r2SCAN+rVV10 run on Cs₃Ge₂Cl₉ (space group P3m1) finished: total magnetic moment = 0.00 μB/formula unit
r²SCAN run on Sb₂SiO₅ (space group Cmc2₁) finished: magnetic moment = 0.00 μB per formula unit
r²SCAN run on rock-salt cesium chloride (space group Fm3̄m) finished: total magnetic moment = 0.00 μB/formula unit
LDA+U run on Fe₂Se₃O₁₂ (space group P2₁/c) (remark: not the ground state) finished: total magnetic moment = 10.00 μB/formula unit